| compound | symmetry | system | functional | result |
|---|---|---|---|---|
| Sc2CrF8 | C2/m | (111) surface, ending in F over F and F | r2SCAN+U | vertical relaxation of surface fluorine (negative towards the centre of the slab) -0.23 Å |
| YbRbS2(10-11) | #166 | a half-occupied layer of Rb termination above S | r2SCAN+rVV10 | vertical relaxation of surface rubidium (negative towards the centre of the slab) 0.23 Å |